Calculated properties

r2SCAN meta-GGA gives double perovskite strontium aluminum tantalate in Fm3̄m a conventional cell volume (40 atoms) of 472.4 Å³.
RPBE+U predicts that strontium titanium oxide in P4mm has a unit-cell volume (Z = 1) of 63.30 Å³ and a volume per atom of 12.66 Å³.
HSE06 hybrid DFT predicts that ordered Hf₀.₅Ti₀.₅Ag in P4mm has a volume of the unit cell (4 atoms) of 73.00 Å³.
r2SCAN+rVV10 gives PdSeS in P3m1 a volume of the conventional unit cell (3 atoms) of 55.65 Å³.
r2SCAN+rVV10 gives NiPdP₄ in P2/c a unit-cell volume of 187.6 Å³ and a number of atoms in the cell of 12.
HSE06 hybrid DFT predicts that NdMoO₄ in C2/c has a conventional cell volume (24 atoms) of 314.6 Å³.
r2SCAN meta-GGA predicts that YPd₂Sn₂ in I4/mmm has a unit cell volume (Z = 2) of 219.8 Å³.
PET-OMat-S (machine-learned potential) predicts that Mn₂FeCoAl₈ in I4/mmm has a unit cell volume of 315.2 Å³ and a number of formula units Z of 2.